{"formula": "delta-AuSn", "xc": "GGA-PBEsol", "cell volume V (4 atoms) [Å³]": 90.15}
{"formula": "WRe₃O₁₂", "sg": "Pmm2", "xc": "rVV10", "cell volume V (Z = 1) [Å³]": 201.3}
{"formula": "GeBiSbTe4", "sg": "R3m", "xc": "rev-vdW-DF2", "cell volume V (hexagonal axes, 21 atoms) [Å³]": 668.5}
{"formula": "Mg₂Cd₄SeTe₅", "sg": "P3m1", "xc": "r2SCAN-L", "cell volume V [Å³]": 402.6, "number of atoms in the cell": 12}
{"formula": "Li₃WBr₆", "sg": "Fm3̄m", "xc": "PET-MAD-S 1.6 (machine-learned potential)", "cell volume V [Å³]": 1107, "number of atoms in the cell": 40, "volume per atom [Å³]": 27.67}
{"formula": "TlCaRhI6", "sg": "P312", "xc": "revPBE0", "cell volume V (9 atoms) [Å³]": 399.5}
{"formula": "C15 ScFe₂", "xc": "r²SCAN", "cell volume V (24 atoms) [Å³]": 349.0}
{"formula": "BaCuSn3", "sg": "I4mm", "xc": "PET-MAD-S 1.6 (machine-learned potential)", "cell volume V [Å³]": 268.0, "number of atoms in the cell": 10}
{"formula": "Mg3SeTe2", "sg": "P-6m2", "xc": "GGA-PBEsol", "cell volume V (6 atoms) [Å³]": 145.9, "volume per atom [Å³]": 24.31}
{"formula": "AuHgPb8", "sg": "C222", "xc": "MACE-MPA-0 (machine-learned potential)", "cell volume V [Å³]": 623.0, "number of atoms in the cell": 20}
{"formula": "WRuCu", "sg": "I4mm", "xc": "r²SCAN", "cell volume V [Å³]": 82.59, "number of formula units Z": 2}
{"formula": "Be₃Zn₅S₇Se", "sg": "P3m1", "xc": "GGA-PBEsol", "cell volume V (16 atoms) [Å³]": 283.0}